When a (111) slab of monoclinic SnGeS$_3$ (C2/m, no. 12) is calculated with r2SCAN+rVV10, the specific surface energy is 0.14 J m-2. When a (023) slab of orthorhombic SrGa$_2$Te$_2$Se$_2$ (Cccm, no. 66) is calculated with r²SCAN (remark: may be polar), the specific surface energy is 0.35 J m-2. We ran r²SCAN on a (12$\bar{2}$) slab of triclinic Ge$_5$Si$_{11}$ (P1, no. 1) (remark: may be polar) and found that its specific surface energy is 1.51 J m-2. We ran r²SCAN on a (210) slab of cubic Nb$_{12}$RhGe$_3$ (Fm$\bar{3}$, no. 202) and found that its specific surface energy is 2.27 J m-2. We ran r2SCAN+U on a (100) slab of orthorhombic BaVOF$_4$ (Fdd2, no. 43) (terminated by OF (out of OF$_3$) over 2 F (out of OF$_3$) and Ba$_2$V$_2$F$_2$) and found that its specific surface energy is 0.32 J m-2. When the (116) surface of La2MoO6 (I-42m) is calculated with r²SCAN (remark: perhaps lowered by a distortion), the specific surface energy is 0.65 J m-2. We ran r2SCAN+rVV10 on a (10$\bar{1}$0) slab of rhombohedral SiSF$_8$ (R3, no. 146) and found that its specific surface energy is 0.14 J m-2. When a (130) slab of orthorhombic Ag$_2$O$_3$ (Fdd2, no. 43) is calculated with r²SCAN, the specific surface energy is 1.07 J m-2. When a (001) slab of monoclinic Ba$_2$SnTe$_3$ (C2/c, no. 15) (d$_{slab}$ = 18.1 Å) is calculated with HISS (remark: doubtful: it includes the strain energy of another functional's geometry), the specific surface energy is 0.28 J m-2. When the (11-22) surface of Ca6FeN5 (P63/mcm) (ending in N (out of Ca2N) over N, half a plane of Fe, Ca, 2 Ca, 2 Ca (out of Ca2N) and N) is calculated with r²SCAN, the specific surface energy is 1.15 J m-2. When a (111) slab of orthorhombic Sm$_3$Tl$_5$ (Cmcm, no. 63) (terminated by Sm over Sm and 2 Tl) is calculated with r²SCAN, the specific surface energy is 0.77 J m-2. We ran r²SCAN on a (1$\bar{1}$0) slab of triclinic Ca$_{16}$HfGe$_{15}$O$_{48}$ (P$\bar{1}$, no. 2) and found that its specific surface energy is 1.35 J m-2.